First-principles data

When Sr2LaTa3O11 [Immm] is calculated with DFT-r2SCAN, the energy spacing of the two uppermost valence bands is 0.15 eV.

We ran DFT-r2SCAN on rhombohedral AgAsO3 [R-3, no. 148] and found that its energy spacing of the two uppermost valence bands is 0.00 eV.

When CsTlCl3 [I4/m] is calculated with r2SCAN+rVV10, the energy spacing of the two uppermost valence bands is 1.41 eV.

We ran r2SCAN+rVV10 on SrHgTc2O8 [P-3m1] and found that its energy spacing of the two uppermost valence bands is 1.88 eV.

We ran DFT-r2SCAN on tetragonal ordered Hf0.5Ti0.5O2 [I41md, no. 109] and found that its energy spacing of the two uppermost valence bands is 0.42 eV.

We ran DFT-r2SCAN on LaAgZnF6 [P42nm] and found that its energy spacing of the two uppermost valence bands is 0.00 eV.

When Ba3Y4O9 [R32] is calculated with DFT-r2SCAN, the energy spacing of the two uppermost valence bands is 0.02 eV.

We ran DFT-r2SCAN on monoclinic Ti2Co2BiSb [Pm, no. 6] and found that its energy spacing of the two uppermost valence bands is 0.00 eV.

When C15H13N3 [P21] is calculated with r2SCAN+rVV10, the energy spacing of the two uppermost valence bands is 0.04 eV.

We ran DFT-r2SCAN on monoclinic RhAsP [P21, no. 4] and found that its energy spacing of the two uppermost valence bands is 0.00 eV.

When LiSr2BiO [P4/mmm] is calculated with DFT-r2SCAN, the energy spacing of the two uppermost valence bands is 0.69 eV.

When Li3AlF6 [C2/c] is calculated with DFT-r2SCAN, the energy spacing of the two uppermost valence bands is 0.00 eV.

We ran r2SCAN+rVV10 on rhombohedral YIn3Se4 [R-3m, no. 166] and found that its energy spacing of the two uppermost valence bands is 1.66 eV.

When triclinic C8H8O2S2 [P-1, no. 2] is calculated with r2SCAN+rVV10, the energy spacing of the two uppermost valence bands is 0.28 eV.

When LiTlBr4 [I-4] is calculated with r2SCAN+rVV10, the energy spacing of the two uppermost valence bands is 0.00 eV.

We ran DFT-r2SCAN on orthorhombic Sn3SbF9 [Pbcm, no. 57] and found that its energy spacing of the two uppermost valence bands is 0.00 eV.

We ran r2SCAN+rVV10 on triclinic C11H11NO3 [P-1, no. 2] and found that its energy spacing of the two uppermost valence bands is 0.25 eV.

We ran DFT-r2SCAN on orthorhombic LaTaO4 [Cmc21, no. 36] and found that its energy spacing of the two uppermost valence bands is 0.00 eV.

We ran r2SCAN+rVV10 on monoclinic K3Ho2TmSe6 [C2/m, no. 12] and found that its energy spacing of the two uppermost valence bands is 0.00 eV.

When omeiite (OsAs2) [Pnnm, no. 58] is calculated with DFT-r2SCAN, the energy spacing of the two uppermost valence bands is 0.00 eV.

When tetragonal Bi2Cu2O2TeS [P4mm, no. 99] is calculated with DFT-r2SCAN, the energy spacing of the two uppermost valence bands is 0.49 eV.

When tetragonal Cs2PbIBrCl2 [I4mm, no. 107] is calculated with r2SCAN+rVV10, the energy spacing of the two uppermost valence bands is 0.85 eV.

We ran DFT-r2SCAN on orthorhombic LaInO3 and found that its energy spacing of the two uppermost valence bands is 0.00 eV.

When orthorhombic YCuSe2 [Pnma, no. 62] is calculated with DFT-r2SCAN, the energy spacing of the two uppermost valence bands is 0.00 eV.